First-principles data

| Formula | Space group | System | Functional | Remark | Result | experiment |
|---|---|---|---|---|---|---|
| HgInAsSe | R3m | - | GW (G₀W₀@HSE06) | - | calculated smallest direct band-gap energy E_g,dir 0.30 eV; QP weight at the VBM 0.73; Z_CBM 0.75 | - |
| tetragonal V2Te | P4/nmm | - | r²SCAN+rVV10 | - | Bader partial charge averaged over V sites 0.32 e; Bader partial charge averaged over Te sites -0.64 e | - |
| Sr2Zn2As3 | C2/m | - | ensemble Monte Carlo (on r²SCAN's valleys corrected by HSE06) | with couplings borrowed from higher states | electron velocity roll-off from the peak field E_p to 2E_p 11 %; maximum electron drift velocity 0.81 10⁷ cm/s; E-field to attain 90% of max. electron velocity 30 kV/cm; Monte Carlo electron mobility along the field 380 cm²/Vs; electron ⟨E⟩ at 20 kV/cm 0.062 eV; transient electron drift velocity averaged over the initial 50 nm at 20 kV/cm 0.54 10⁷ cm/s | - |
| cubic ZnAu2Sn | Fm-3m | - | vdW-DF-cx | - | lowest ω_opt(Γ) (< 0 if imaginary) 75.74 1/cm | - |
| SrGeSeO6 | P312 | - | r²SCAN | - | E_form -1.7 eV/atom | - |
| tetragonal CaIrPtSi2 | P4/nmm | - | r²SCAN | - | average DOS within approximately ±0.4 eV of the Fermi level 0.345 states/eV per atom | - |
| rhombohedral Sc8ZrN6 | R-3 | - | r²SCAN | - | C11 315 GPa; C12 77.5 GPa; C13 47.3 GPa; C33 241 GPa; C44 43.7 GPa; C14 -0.2 GPa | - |
| rhombohedral ZnAl10O16 | R3m | O vacancy defect, 9b position, fractional coordinates 0.19, 0.81, 0.02 | r²SCAN with HSE06 band edges | further charges may be stable | unpaired-spin count for q = +2 0.00; unpaired-spin count for q = +1 1; unpaired-spin count for q = 0 0.00 | - |
| trigonal WHfSe3Te | P3m1 | - | r²SCAN+rVV10 | without LO-TO splitting | maximum zone-center phonon frequency (no LO-TO splitting) 286 1/cm | - |
| CuI | F-43m | on the lattice of CuAt | r²SCAN | - | calculated minimum direct energy gap 1.382 eV | unstrained CuI (sphalerite, F-43m): band gap = 2.95 eV (298 K, direct) |
| AgScP2Se6 | P-31c | - | r²SCAN + spin-orbit coupling | - | intrinsic σ/τ at 900 K 0.00035 ×10¹⁸ per Ω m s | - |
| tetragonal BaRuInP | P4/nmm | - | r²SCAN+rVV10 | - | ħω_p 4.70 eV; √⟨v_F²⟩ 8.98 ×10⁵ m/s; bulk resistivity × electron mean free path 22.0 ×10⁻¹⁶ Ω m²; smallest intraband plasma frequency 1.24 eV; maximum plasma energy ħω_p 5.69 eV; figure of merit ρλ along the optimal transport axis 15.3 ×10⁻¹⁶ Ω m² | - |
| orthorhombic Mg8IrIn2 | Immm | - | r²SCAN | - | bare conduction-electron plasma energy E_p 5.12 eV; lowest bare plasma energy over all polarisations 4.99 eV; lowest plasmon energy 11.89 eV; Q_LSP (−ε′/ε″) at 633 nm 0.17; absorptance averaged over the solar spectrum in the opaque limit 33 %; VLT (10 nm film) 15 % | - |
| scheelite LuVO4 | - | - | r²SCAN | - | C16 29.8 GPa | - |
| tetragonal LaRhGa4Ge2 | P4/mmm | - | r²SCAN | - | volume per atom 19 A^3/atom | - |
| CrB-type NiB | - | T = 300 K | r²SCAN | - | third-order force as a percentage of the second-order force for classical thermal displacements 16; four-phonon percentage of the total scattering rate of heat-carrying phonons 9; coherence contribution to lattice thermal conductivity in percent 0.00 | - |
| monoclinic Ag2SeS | Cm | - | r²SCAN | - | density 6.550 g/cc; average nearest-neighbour interatomic distance 2.484 angstrom; average bond length from Se to its 3 closest atoms 2.559 angstrom; average bond length from S to its 3 closest atoms 2.461 angstrom | - |
| tetragonal MnNi2Pt9 | P4/mmm | - | r²SCAN | - | net magnetic moment μ 0.7 μB/atom | - |
| hexagonal MoS2 (0001) on Cu2CdSnTe4 (103) | - | - | r²SCAN+rVV10 with HSE06 band edges | - | valence band offset ΔE_v (positive if lower in Cu2CdSnTe4) -0.890 eV; conduction band offset ΔE_c (positive if lower in Cu2CdSnTe4) 0.0439 eV | - |
| Sr2CaN | Immm | - | r²SCAN+rVV10 | metallic, and in good metals electrons carry most of the heat | ratio of bulk modulus to shear modulus 1.50; longitudinal elastic wave velocity (v_l) 4.00 km s⁻¹; speed of sound (transverse waves) 2.38 km s⁻¹; mean sound speed 2.63 km s⁻¹; Debye temperature 246 K; minimum lattice thermal conductivity κ_min 0.48 W m-1 K-1 | - |
| amorphous TeO2 | - | interstitial Li, mean over sites | r²SCAN | the same calculation in HSE06 failed its lab check; a learned potential made the glass | (+1/0) donor level above the valence band 2.34 eV | - |
| rhombohedral RaRhF6 | R-3m | - | HSE06 | - | max. abs. magnetic moment per Rh atom (within atomic spheres) 0.62 μB | - |
| ferroelectric LiTaO3 | R3c | Li interstitial migration, ion charge: 1, path: the easiest | r²SCAN on a learned potential's paths | - | migration barrier 0.80 eV | - |
| hexagonal Pd2Ge3 | P63/mmc | - | r²SCAN | - | density 8.134 g/cc; average nearest-neighbour interatomic distance 2.563 angstrom; lattice constant a 4.010 angstrom; lattice constant c 12.63 angstrom; Ge-site bond distance averaged over the first neighbor shell 2.812 angstrom | - |